First-principles data

[DFT-r2SCAN] Ca3HfPd4 [P4/mmm]: atomic volume = 20.8 Å³/atom
[r²SCAN + SOC] RbCu2VS4 [Ama2], holes (remark: The undoped crystal's own electrons and holes change the coefficient by 10 μV/K or more up to 10¹⁸ per cm³ at 900 K, and the second set's often at heavier doping and lower temperature too. Those values hang on the gap, and on giving electrons and holes the same relaxation time. r2SCAN usually makes a gap too narrow): absolute Seebeck coefficient S(T = 600 K) at doping level N = 1e+18 cm⁻³ = 762 uV/K, absolute Seebeck coefficient S(T = 600 K) at doping level N = 1e+19 cm⁻³ = 564 uV/K, absolute Seebeck coefficient S(T = 600 K) at doping level N = 1e+20 cm⁻³ = 367 uV/K, absolute Seebeck coefficient S(T = 600 K) at doping level N = 1e+21 cm⁻³ = 180 uV/K
[r²SCAN+rVV10 with HSE06 band edges] R3m Sb2TeSe2(0001) on P63mc CdSe(10-10): valence band offset (Sb2TeSe2 relative to CdSe) = 0.71 eV
[RPBE] Hf2ReCu [Fm-3m], (110) surface: DFT (RPBE) adsorption energy for H* = -0.844 eV
[DFT-r2SCAN] SnPtS4 [P2/c]: atomic volume = 22.2 Å³/atom
[r²SCAN+D3(BJ)] trigonal Se [P3121], +3% uniaxial strain along [11-20]: effective mass of electrons = 0.23 m₀
[r²SCAN + SOC] Mg4Te3S [Pmm2], electron carriers: largest ratio of power factor to scattering time at 600 K with a thermopower of at least 100 μV/K in magnitude = 5.9 ×10¹⁰ W/(m K² s), largest ratio of power factor to scattering time at 900 K with a thermopower of at least 100 μV/K in magnitude = 14 ×10¹⁰ W/(m K² s)
[DFT-r2SCAN] Cu5YBa2S6 [C2/m]: modulus of elasticity in shear = 33.3 GPa, Young's modulus = 84.7 GPa, Poisson's ratio ν = 0.27, calculated density = 5.14 g/cm^3, bulk modulus = 60.0 GPa, universal anisotropy index A^U = 0.66
[MS2] TlSrO6I [P312] (remark: doubtful): reciprocal of the direction-averaged inverse hole effective mass = 7.896 m₀
[DFT-r2SCAN] TlSCN [Pbcm]: average LO phonon energy = 18 meV
[DFT-r2SCAN] Ni3Pt2Cu3 [Pmmm] (remark: metallic, and in good metals electrons carry most of the heat): bulk modulus divided by modulus of rigidity = 2.72, compressional wave velocity = 4.85 km/s, transverse acoustic velocity = 2.41 km/s, Debye sound velocity v_D = 2.71 km/s, characteristic Debye temperature Θ = 350 K, theoretical minimum κ_L = 1.0 W/m·K
[OFR2] MnCsC3N3 [Fm-3m], -2.25% [111] uniaxial strain: magnetization M = 0.12 μ_B/atom
[PBE+U] Fe5Tb3O12 [Ia-3d]: heat of formation = -2.52 eV atom⁻¹
[DFT (LDA)] ScPt2In [Fm-3m], (110) surface, 11.5 Å film (remark: doubtful): density of electronic states g(E) within roughly 0.2 eV on either side of the Fermi level = 0.477 states/eV per atom
[r²SCAN with HSE06 band edges] InLi4AsO6 [C2], molybdenum dopant on an arsenic site, under the most favorable growth conditions for the defect (remark: further charges may be stable): defect formation energy at the valence band maximum (q = +1) = -2.68 eV, defect formation energy at the valence band maximum (q = 0) = 0.22 eV, defect formation energy at the valence band maximum (q = -1) = 3.85 eV
[RPBE] Ni6NbSc (0001) [P6_3/mmc] (remark: on the ScNi3 side of (0001), O next to Sc, H to Ni): DFT-RPBE energy of side-by-side H2O dissociation products = -1.01 eV